First-principles data

compound & space group & method & result \\
\hline
MgTiRhGa & F$\bar{4}$3m & MS1 & volume of the unit cell (Z = 4) 239.2 Å³; volume per atom 14.95 Å³ \\
YZrN2 & R-3m & r2SCAN & volume of the unit cell (hexagonal axes, Z = 3) 157.9 Å³ \\